Calculated properties

According to DFT (r2SCAN), MnHf10Sb5 in I422, no. 97 has an E above hull of 0.0 meV per atom, a cohesive energy of 5.49 eV atom⁻¹, a Fermi-level density of states of 0.66 per eV per atom, a γ_band of 25.0 mJ/(mol K²), a density ρ of 12.09 g/cc and an energy of formation including the spin-orbit interaction of -0.521 eV atom⁻¹.
According to DFT (r2SCAN), Ag4MgLa3 in P4/mmm, no. 123 has an E above hull of 59 meV per atom, a cohesive energy of 3.34 eV atom⁻¹, a Fermi-level density of states of 0.91 per eV per atom, a γ_band of 17.20 mJ/(mol K²) and a density ρ of 7.09 g/cc.
At the DFT (r2SCAN) level, Sc3AsTe in P2_1/m, no. 11 shows an E above hull of 66 meV per atom, a cohesive energy of 4.62 eV atom⁻¹, a Fermi-level density of states of 0.54 per eV per atom, a γ_band of 6.40 mJ/(mol K²), a density ρ of 4.93 g/cc and an energy of formation including the spin-orbit interaction of -1.168 eV atom⁻¹.
According to DFT (r2SCAN), NiRh4Si2 in R-3m has an E above hull of 13 meV per atom, a cohesive energy of 5.74 eV atom⁻¹, a Fermi-level density of states of 0.50 per eV per atom, a γ_band of 8.26 mJ/(mol K²) and a density ρ of 9.37 g/cc.
According to DFT (r2SCAN), CoEuN3 in C2/m, no. 12 has an E above hull of 30 meV per atom, a cohesive energy of 4.71 eV atom⁻¹, a Fermi-level density of states of 0.22 per eV per atom, a γ_band of 2.65 mJ/(mol K²) and a density ρ of 5.54 g/cc.
According to DFT (r2SCAN), AlTi2 in P6_3/mmc, no. 194 has an E above hull of 5 meV per atom, a cohesive energy of 4.66 eV atom⁻¹, a Fermi-level density of states of 1.00 per eV per atom, a γ_band of 7.11 mJ/(mol K²) and a density ρ of 4.13 g/cc.
According to DFT (r2SCAN), Ga5Ni in I4/mcm, no. 140 has an E above hull of 35 meV per atom, a cohesive energy of 3.29 eV atom⁻¹, a Fermi-level density of states of 0.21 per eV per atom, a γ_band of 2.94 mJ/(mol K²) and a density ρ of 7.15 g/cc.
According to DFT (r2SCAN), Al3Ba4Si in Pmm2, no. 25 has an E above hull of 68 meV per atom, a cohesive energy of 3.24 eV atom⁻¹, a Fermi-level density of states of 0.33 per eV per atom, a γ_band of 6.24 mJ/(mol K²) and a density ρ of 3.73 g/cc.
According to r²SCAN+rVV10, ordered SrAuSb0.5P0.5 in P-6m2, no. 187 has an E above hull of 48 meV per atom, a cohesive energy of 3.95 eV atom⁻¹, a Fermi-level density of states of 0.07 per eV per atom, a γ_band of 0.48 mJ/(mol K²), a density ρ of 7.88 g/cc and an energy of formation including the spin-orbit interaction of -0.981 eV atom⁻¹.
According to DFT (r2SCAN), Sc2HfGa6 in P6/mmm has an E above hull of 47 meV per atom, a cohesive energy of 4.03 eV atom⁻¹, a Fermi-level density of states of 0.29 per eV per atom, a γ_band of 6.12 mJ/(mol K²), a density ρ of 7.35 g/cc and an energy of formation including the spin-orbit interaction of -0.536 eV atom⁻¹.
At the DFT (r2SCAN) level, Pd3ZrGe2 in Pmc2_1, no. 26 shows an E above hull of 97 meV per atom, a cohesive energy of 4.93 eV atom⁻¹, a Fermi-level density of states of 0.56 per eV per atom, a γ_band of 7.92 mJ/(mol K²) and a density ρ of 9.34 g/cc.
At the DFT (r2SCAN) level, Al4PuCe in F-43m, no. 216 shows an E above hull of 0.0 meV per atom, a cohesive energy of 4.10 eV atom⁻¹, a Fermi-level density of states of 0.70 per eV per atom, a γ_band of 9.96 mJ/(mol K²), a density ρ of 6.67 g/cc and an energy of formation including the spin-orbit interaction of -0.498 eV atom⁻¹.
According to DFT (r2SCAN), Ag2PdSr2 in C2/m, no. 12 has an E above hull of 38 meV per atom, a cohesive energy of 3.07 eV atom⁻¹, a Fermi-level density of states of 0.39 per eV per atom, a γ_band of 4.60 mJ/(mol K²) and a density ρ of 6.13 g/cc.
At the DFT (r2SCAN) level, Ta4Rh5Ga in Pmmm shows an E above hull of 70 meV per atom, a cohesive energy of 6.72 eV atom⁻¹, a Fermi-level density of states of 0.68 per eV per atom, a γ_band of 16.1 mJ/(mol K²), a density ρ of 14.19 g/cc and an energy of formation including the spin-orbit interaction of -0.534 eV atom⁻¹.
According to DFT (r2SCAN), Al2CuNi3Hf2 in P3m1, no. 156 has an E above hull of 0.0 meV per atom, a cohesive energy of 5.31 eV atom⁻¹, a Fermi-level density of states of 0.29 per eV per atom, a γ_band of 5.44 mJ/(mol K²), a density ρ of 9.38 g/cc and an energy of formation including the spin-orbit interaction of -0.593 eV atom⁻¹.
According to r²SCAN+rVV10, PaSc2Tl3Te6 in C2/m, no. 12 has an E above hull of 34 meV per atom, a cohesive energy of 4.06 eV atom⁻¹, a Fermi-level density of states of 0.32 per eV per atom, a γ_band of 9.1 mJ/(mol K²), a density ρ of 7.24 g/cc and an energy of formation including the spin-orbit interaction of -0.909 eV atom⁻¹.